Calculated properties

Task: estimate the r²SCAN result for the Ni-Cu-In compound Ni2CuIn2 (space group P-3m1, no. 164).
Answer: conventional cell volume 78.78 Å³ and number of formula units Z 1

Q: What does r²SCAN give for barium vanadium oxide (Ba2V3O9) (space group P2_1, no. 4)?
A: The conventional cell volume (Z = 2) is 417.5 Å³ and the volume per atom is 14.91 Å³.

Task: estimate the r²SCAN result for BaSrLaBiO6 (space group Cm).
Answer: conventional cell volume (Z = 2) 331.5 Å³

Q: What does PBEsol+D3(BJ) give for B4C2SeS (space group I-4, no. 82)?
A: The conventional cell volume (16 atoms) is 144.9 Å³.